Formula  Symmetry  Case  Method  Surface energy [J/m2]
As7LiNa6S14Sc14  No. 147  (12-32) surface  r²SCAN+rVV10  0.7